Simulation summary

At the G0W0+BSE level, SrB2SiS6 [P1] shows a refractive index at λ = 589 nm from the Bethe–Salpeter equation of 2.464.

At the HSE06+BSE level, Cs1 O4 Rb1 Sc2 [P-6m2] shows a refractive index at λ = 589 nm from the Bethe–Salpeter equation of 2.157.